{"formula": "C2H4N4O3S", "sg": "P2_1/c", "xc": "r2SCAN+rVV10 shifted to the HSE06 gap", "n_∞": 1.78, "clamped-ion dielectric permittivity ε(∞)": 3.15, "index of refraction n for 589 nm light": 1.81, "Δn(λ → ∞)": 0.446, "refractive-index anisotropy at 589 nm": 0.484, "Abbe number": 30}